Computed values

Pb6Se5 in No. 12 by HSE => bandgap calculated with spin–orbit coupling (SOC) 0.00 eV
SrSn4Te5 in Immm by HSE06 + SOC => intrinsic c-axis conductivity normalised by the relaxation time τ at 300 K 4.2e-05 ×10¹⁸ per Ω m s, intrinsic c-axis conductivity normalised by the relaxation time τ at 600 K 0.014 ×10¹⁸ per Ω m s, intrinsic c-axis conductivity normalised by the relaxation time τ at 900 K 0.14 ×10¹⁸ per Ω m s